DFT results

compound	space group	theory	bulk modulus [GPa]
Li2SiO3	Cmc21, orthorhombic	r2SCAN	82